Simulation summary

| Formula | Space group | Theory | Volume of the unit cell (30 atoms) [Å³] | Volume per atom [Å³] |
|---|---|---|---|---|
| Cs2Sr4I9 | P-1, #2 | r2SCAN+rVV10 | 1307 | 43.57 |